Calculated properties

Within r2SCAN+rVV10, Br5 Nd3 S2 in Pnma (remark: 4f levels left out) is found to have a hull distance of 0.0 meV atom⁻¹ and a density ρ of 5.37 g/cm3. Within PBEsol, a neutral O interstitial in Zn6S2SeTe3 in Cm (36-atom cell, from the pure elements) is found to have an E_form of -0.48 eV. Ag1 C1 Y2 in R-3m was studied in r2SCAN, where its E_form equals -0.33 eV per atom. Mn1 S2 Zn1 in P3m1 (antiferromagnetic order between adjacent (10-11) planes) was studied in LDA, where its maximum site-projected spin moment equals 3.922 Bohr magnetons. Within r2SCAN+rVV10, Cs1 Li1 Mn1 Te2 in I-4m2 is found to have a number of 5p electrons per tellurium atom in filled states of 5.1 and a Te 5p-band center vs. VBM (occupied states) of -1.71 eV. Within r2SCAN+rVV10, K2 O1 Se2 Ti1 in C2/m is found to have a number of 3p electrons per potassium atom in filled states of 6.0, a K 3p-band center vs. VBM (occupied states) of -12.85 eV, a number of 3d electrons per titanium atom in filled states of 2.4, a Ti 3d-band center vs. VBM (occupied states) of -2.63 eV, a number of 2p electrons per oxygen atom in filled states of 4.8 and an O 2p-band center vs. VBM (occupied states) of -3.87 eV. Within r2SCAN+U, HfV3O9 in Cc is found to have a rigidity modulus of 25 GPa and a modulus of elasticity of 62 GPa. Ba3 Pd3 Zn2 in Cmcm was studied in r2SCAN, where its colour parameter L* equals 76, its colour parameter a* equals -1, its b* coordinate in CIELAB colour space equals 8 and its C* equals 8. Within r2SCAN, CaHgP2O7 in P-1 is found to have a hull distance of 0.0 meV atom⁻¹, an E_coh of 5.01 eV per atom, a density ρ of 5.08 g/cm3 and a heat of formation with spin-orbit effects included of -2.350 eV per atom. a body-centered tetragonal In(001)/cubic ScB12(100) stack was studied in r2SCAN+rVV10, where its work of interfacial separation equals 1.97 J m-2, its shortest nearest-neighbour distance across the interface equals 2.36 angstrom and its Φ(In) − Φ(ScB12) equals -1.06 eV. Within r2SCAN, Ag2 Al1 Ga1 Sr1 in Imm2 (remark: metallic, and in good metals electrons carry most of the heat) is found to have a ratio of bulk modulus to shear modulus of 3.19, a compressional wave velocity of 3.84 km/s, a vt of 1.80 km/s, an average speed of sound of 2.03 km/s, a Debye characteristic temperature of 215 K and a minimum phonon thermal conductivity of 0.53 W/mK. Within HSE12, mercury substituting for aluminum (next to 2 Al and 6 Cu) in Al3 Ca2 Cu7 in P2/m (1-in-6 replacement) is found to have a density of electronic states g(E) within roughly 0.4 eV on either side of the Fermi level of 0.335 states/eV per atom. Within r2SCAN, Cu1 Ir1 N1 Sr2 in P4/mmm is found to have an electronic density of states N(EF) with SO coupling of 0.39 per eV per atom. Within r2SCAN+U, Cu1 F6 Fe1 in R-3 (at a temperature of 600 K) is found to have a κL of 4.6 W/mK, a lattice thermal conductivity without isotope scattering of 4.7 W/mK, a phonon thermal conductivity for a grain size of 100 nm of 4.1 W/mK, a lattice thermal diffusivity of 1.4 mm²/s, a constant-volume volumetric heat capacity ρc_v of 3.30 MJ/(m³ K) and a heat-capacity-weighted phonon–phonon linewidth in per cent of frequency of 4.1. The (331) facet of Mg1 Pt2 Sc1 in Fm-3m was studied in r2SCAN, where its E_surf equals 1.41 J m-2. Within PBEsol, Al3 Cu1 La1 in I4mm is found to have a density ρ of 4.91 g/cm3 and a N(EF) of 0.28 per eV per atom.